Calculated properties

plutonium tribromide (PuBr₃) in C2/m | r2SCAN+rVV10 | energy above hull 0.0 meV/atom | cohesive energy 3.97 eV/atom | density 6.80 g/cm³ | formation energy with spin-orbit coupling -1.907 eV/atom [observed: PuBr3 (Cmcm): density 6.83 g/cm³, formation enthalpy -2.035 eV/atom (298 K)]
LaAgNb2O7 in I-4m2 | r2SCAN shifted to the HSE06 gap | theoretical onset above band gap 1.84 eV | onset of direct absorption at 10 per μm 4.85 eV | direct absorption at 589 nm 0.00 per μm | efficiency of an ideal solar cell 0.5 μm thick by direct absorption 0.7 %
TaWSe4 in P-6m2 | r2SCAN+rVV10 | log moment slope with log volume 1.25 | hydrostatic bulk modulus 35.4 GPa
GdO₄Sb in P2/c | r2SCAN | volume 12.9 Å³ per atom
Ba₆Pt₂Rh in Pnnm | r2SCAN | elastic constant (C44) 10.2 GPa | elastic constant (C55) 8.4 GPa | elastic constant (C66) 6.7 GPa
CuFeRh₄ in P4/mmm | r2SCAN (remark: metallic, and in good metals electrons carry most of the heat) | bulk over shear modulus 2.21 | longitudinal sound speed 5.76 km/s | transverse sound speed 3.06 km/s | mean sound speed 3.42 km/s | Debye temperature 431 K | minimum lattice thermal conductivity 1.2 W/(m K)
2H-barium cobaltite | r2SCAN+U | magnetisation 0.18 T
CoLuO₃Rb in Cmcm | r2SCAN+U | distance to the next valence band of its spin 0.13 eV